DFT results

r²SCAN+rVV10 run on rhombohedral NaCaBr₃ (R3̄) finished: E_above_hull = 6 meV/atom, energy of cohesion = 3.65 eV per atom, mass per unit volume = 3.30 g cm⁻³
DFT-r2SCAN run on orthorhombic BaSnO₃ (Pnma) finished: E_above_hull = 174 meV/atom, energy of cohesion = 5.05 eV per atom, mass per unit volume = 5.52 g cm⁻³, ΔHf (incl. SOC) = -2.285 eV per atom; vs observed: BaSnO3 (Pm-3m): density 7.24 g/cm³
r²SCAN+U run on Fe3(P2O7)2 (P1) finished: E_above_hull = 70 meV/atom, mass per unit volume = 3.10 g cm⁻³
r²SCAN+rVV10 run on trigonal RbKRhCl₆ (P312) finished: E_above_hull = 124 meV/atom, energy of cohesion = 3.11 eV per atom, mass per unit volume = 2.58 g cm⁻³
r²SCAN+U run on monoclinic Fe₂(SeO₄)₃ (P2₁/c) finished: E_above_hull = 0.0 meV/atom, mass per unit volume = 3.90 g cm⁻³
r²SCAN+rVV10 run on monoclinic NaAgS₅ (P2/c) finished: E_above_hull = 60 meV/atom, energy of cohesion = 3.10 eV per atom, mass per unit volume = 2.98 g cm⁻³
r²SCAN+rVV10 run on Na2LiHgBr5 (Cmc21) finished: E_above_hull = 46 meV/atom, energy of cohesion = 2.66 eV per atom, mass per unit volume = 4.53 g cm⁻³, ΔHf (incl. SOC) = -1.316 eV per atom
DFT-r2SCAN run on tetragonal FrRa₂Nb₃O₁₀ (P4/mmm) finished: E_above_hull = 7 meV/atom, mass per unit volume = 7.13 g cm⁻³, ΔHf (incl. SOC) = -2.974 eV per atom